r²SCAN with HSE06 band edges run on a-ZrO2 covered by crystalline MoNbC2 (remark: a learned potential made the glass; doubtful) finished: hole barrier = 3.751 eV
r2SCAN run on LiCa3Ni8O16 (Pm), (10-1) surface finished: surface energy = 1.25 J/m²
OFR2 run on W2Co (I4/mcm, #140) finished: density of states within about 0.2 eV of the Fermi level = 0.853 states/eV per atom
r2SCAN run on Rb2AlF5 (P4/mmm) finished: energy above hull = 0.0 meV/atom, cohesive energy = 4.70 eV/atom, density = 3.37 g/cm³
HSE06 run on HfSiO4 (I41/amd), Si on Hf's site next to Y on Hf's site finished: net spin moment (charge 0) = 1 μB, net spin moment (charge -1) = 0 μB, net spin moment (charge -2) = 1 μB, net spin moment (charge -3) = 0 μB
r2SCAN run on SrCaPb (Pnma, #62), (001)-oriented surface finished: surface energy = 0.64 J/m²
r²SCAN+rVV10 run on C24H24CuN6O14S2 (P-1, #2) finished: mean Bader basin volume (N) = 14.3 Å³, mean Bader basin volume (H) = 4.0 Å³, mean Bader basin volume (Cu) = 10.8 Å³, mean Bader basin volume (C) = 8.6 Å³, mean Bader basin volume (O) = 17.2 Å³, mean Bader basin volume (S) = 23.6 Å³
r2SCAN run on Pb3Cd2Se5 (R-3m, #166), under uniaxial strain of -1% in the [11-20] direction finished: mean electron effective mass = 0.19 electron masses